DFT results

- non-crystalline SiLaTiOxNy (Si:La:Ti = 68:26:6, O:N = 67:33): DFT-r2SCAN (remark: a learned potential made the glass) formation energy -2.483 eV/atom
- non-crystalline SiMgScOxNy (Si:Mg:Sc = 75:16:9, O:N = 79:21): DFT-r2SCAN (remark: a learned potential made the glass) formation energy -2.527 eV/atom